Computed values

## MgPd3Au3 (P63/m)
DFT-r2SCAN results
unit-cell volume (Z = 2): 227.8 Å³
volume per atom: 16.27 Å³

## hcp indium metal
PBE+D3(BJ) results
volume of the unit cell (2 atoms): 52.53 Å³

## RbMnI<sub>3</sub> (Cc, #9)
DFT-r2SCAN results
cell volume (20 atoms): 954.0 Å³
volume per atom: 47.70 Å³

## GdOs<sub>2</sub>Si<sub>2</sub> (I4/mmm, #139)
DFT-PBE results
unit cell volume (Z = 2): 170.5 Å³

## thortveitite-type scandium pyrosilicate
DFT-r2SCAN results
volume of the unit cell (22 atoms): 253.0 Å³
volume per atom: 11.50 Å³

## antifluorite Mg2Ge (Fm-3m)
DFT-PBEsol results
unit cell volume: 261.7 Å³
number of atoms in the cell: 12

## TiCoSi4 (Amm2)
DFT (LDA) results
unit cell volume: 150.1 Å³
number of atoms in the cell: 12
volume per atom: 12.51 Å³

## dicesium carbonate (Pnma, #62)
DFT-r2SCAN results
volume of the conventional unit cell (Z = 4): 524.9 Å³

## Hf<sub>2</sub>SnO<sub>6</sub> (Pca2<sub>1</sub>, #29)
r2SCAN+rVV10 results
unit cell volume: 866.2 Å³
number of atoms in the cell: 72
volume per atom: 12.03 Å³

## Sn2S2TeSe (Pmc21)
DFT (LDA) results
unit cell volume (12 atoms): 295.2 Å³
volume per atom: 24.60 Å³

## lithium cyanide (Pnma, #62)
DFT-r2SCAN results
remark: doubtful: it relaxed to a cell whose proportions differ from the given one's by over 8%
unit cell volume: 201.5 Å³
number of atoms in the cell: 12

## Hf<sub>2</sub>ZrNbN<sub>3</sub> (R3m, #160)
DFT-PBEsol results
cell volume V (hexagonal axes): 270.3 Å³
number of atoms in the cell: 21

## MoRuGe<sub>4</sub> (P2<sub>1</sub>/m, #11)
DFT-PBEsol results
unit cell volume: 183.5 Å³
number of atoms in the cell: 12

## copper(I) tetrathiophosphate (I-42m, #121)
r2SCAN+rVV10 results
volume of the unit cell: 271.2 Å³
number of formula units Z: 2
volume per atom: 16.95 Å³

## SrCa3Mg2Se6 (C2)
AM05 results
unit cell volume: 591.6 Å³
number of formula units Z: 2
volume per atom: 24.65 Å³

## silver(I) iodate (Pnma, #62)
DFT-r2SCAN results
unit cell volume: 308.0 Å³
number of formula units Z: 4

## Ti2Fe4SnC (P4/mmm)
DFT-PBE results
cell volume V (8 atoms): 96.21 Å³

## PaRu<sub>2</sub>Ga (Fm-3m, #225)
DFT-r2SCAN results
cell volume (16 atoms): 273.1 Å³

## Sr8Hg8OS15 (P1)
HSEsol results
volume of the conventional unit cell: 851.5 Å³
number of formula units Z: 1

## aluminum(III) oxide (R3m, #160)
rigid-ion Morse (force field) results
volume of the conventional unit cell (hexagonal axes, 15 atoms): 131.8 Å³
volume per atom: 8.787 Å³

## ScZrP<sub>2</sub> (I4<sub>1</sub>/amd, #141)
DFT-PBEsol results
conventional cell volume: 286.8 Å³
number of formula units Z: 4

## PdNiAu<sub>2</sub>Sn<sub>4</sub> (P-3m1, #164)
DFT-PBEsol results
conventional cell volume (Z = 1): 160.2 Å³

## Fe<sub>8</sub>Co<sub>4</sub>SiGe<sub>3</sub> (P-43m, #215)
DFT-r2SCAN results
volume of the unit cell (16 atoms): 181.7 Å³

## GeHf<sub>2</sub>SiSb<sub>2</sub> (P-4m2, #115)
DFT-HSE06 results
conventional cell volume: 121.1 Å³
number of formula units Z: 1

## Ga<sub>3</sub>AlP<sub>3</sub>Sb (Cm, #8)
AM05 results
cell volume V: 362.4 Å³
number of formula units Z: 2

## Ti<sub>2</sub>Ag (I4/mmm, #139)
DFT-r2SCAN results
volume of the conventional unit cell (Z = 2): 102.5 Å³

## Sr<sub>2</sub>CaMoO<sub>6</sub> (Fm-3m, #225)
PW91 results
unit-cell volume: 572.5 Å³
number of atoms in the cell: 40
volume per atom: 14.31 Å³

## ReP (Pnma, #62)
DFT-r2SCAN results
unit cell volume (Z = 4): 109.5 Å³
volume per atom: 13.69 Å³

## Sn<sub>2</sub>GeSe<sub>6</sub> (C2/m, #12)
rev-vdW-DF2 results
conventional cell volume (Z = 2): 454.1 Å³

## BaCu2TiTe3Se (P1)
r2SCAN+D3(BJ)-ATM results
conventional cell volume: 237.6 Å³
number of formula units Z: 1

## Sr8Ca8Y7Ru8O45(BO3) (P1)
DFT-r2SCAN results
cell volume: 1062 Å³
number of atoms in the cell: 80

## Nb<sub>3</sub>Zn<sub>2</sub> (I4/mmm, #139)
DFT-r2SCAN results
unit cell volume: 167.6 Å³
number of atoms in the cell: 10